Compound & Space group & Functional & Unit cell volume [Å³] & Number of formula units Z \\
\hline
Sn3Ce & Pm-3m & optB88-vdW & 106.4 & 1 \\